First-principles data

Pt6InSi (P4/mmm) by SevenNet-0 (machine-learned potential) → unit cell volume (8 atoms) 125.9 Å³
Ni3Cu5 (P4mm) by PBEsol → unit cell volume (Z = 1) 87.75 Å³, volume per atom 10.97 Å³
Ca2Al3Ga5 (P2) by r2SCAN → unit cell volume 202.8 Å³, number of formula units Z 1
LiAuI4 (P21/c) by r2SCAN+D3(BJ) → unit cell volume (Z = 2) 403.0 Å³
YScNb3C4 (Cm) by r2SCAN → unit cell volume (18 atoms) 244.4 Å³, volume per atom 13.58 Å³
Ge3HfSn2O9 (P4mm) by rVV10 → unit cell volume (15 atoms) 208.9 Å³
CsSrSb (P4/nmm) by PBE → unit cell volume (6 atoms) 293.8 Å³
Ca2CoSi2O7 (P-421m) by r2SCAN → unit cell volume (24 atoms) 305.5 Å³
PdGeO3 (Pmma) by r2SCAN+rVV10 → unit cell volume (10 atoms) 123.9 Å³, volume per atom 12.39 Å³
TiV (Fd-3m) by PBE → unit cell volume 245.3 Å³, number of atoms in the cell 16
NiCo (P2/m) by PBEsol → unit cell volume (12 atoms) 124.8 Å³
CaPdO3 (C2/m) by r2SCAN → unit cell volume (Z = 4) 252.4 Å³
C6H22N4O16P4Zn4 (P-1) by r2SCAN+rVV10 → unit cell volume (56 atoms) 480.5 Å³
Ir5Pt3 (P4/mmm) by r2SCAN+SOC → unit cell volume (Z = 1) 117.1 Å³
C17H15NO4 (P-1) by r2SCAN+rVV10 → unit cell volume (74 atoms) 671.2 Å³
Cd3SSe2 (Cmc21) by MACE-MPA-0 (machine-learned potential) → unit cell volume 693.4 Å³, number of formula units Z 4
AgCuHgGeS4 (I-4) by r2SCAN → unit cell volume (16 atoms) 342.7 Å³, volume per atom 21.42 Å³
Hf4SSe6Te (Pm) by PBE+D3(BJ) → unit cell volume 294.2 Å³, number of formula units Z 1
LuCuO3 (P6122) by r2SCAN+U → unit cell volume 356.1 Å³, number of atoms in the cell 30, volume per atom 11.87 Å³
Hf3Cu2Al4 (C2/m) by r2SCAN → unit cell volume (Z = 2) 299.7 Å³, volume per atom 16.65 Å³
TlHBr (Immm) by PET-OMat-S (machine-learned potential) → unit cell volume 431.7 Å³, number of atoms in the cell 12
Cs2SnSiO4 (P-3m1) by PW91 → unit cell volume 137.6 Å³, number of atoms in the cell 8, volume per atom 17.21 Å³
La3InTe2 (Immm) by r2SCAN+rVV10 → unit cell volume 412.2 Å³, number of atoms in the cell 12, volume per atom 34.35 Å³
scheelite-type SmVO4 by PBEsol → unit cell volume 293.8 Å³, number of formula units Z 4
Tb2PtAl6Si4 (R-3m) by PBE → unit cell volume (hexagonal axes, 39 atoms) 767.1 Å³
Pb2SnTiO6 (I4/m) by PBE → unit cell volume (20 atoms) 264.4 Å³, volume per atom 13.22 Å³
Y3BiO4Se2 (Amm2) by r2SCAN → unit cell volume (Z = 2) 356.2 Å³
NbSTe (P-6m2) by PBE+D3(BJ) → unit cell volume (Z = 2) 128.8 Å³
Cd2Bi2O7 (Fd-3m) by PBE → unit cell volume 1275 Å³, number of formula units Z 8
epsilon-CoSi by LDA → unit cell volume (Z = 4) 82.92 Å³, volume per atom 10.37 Å³
B2 WMo by PET-OMat-S (machine-learned potential) → unit cell volume (2 atoms) 31.95 Å³, volume per atom 15.98 Å³
HfTiS4 (P3m1) by rev-vdW-DF2 → unit cell volume 124.9 Å³, number of formula units Z 1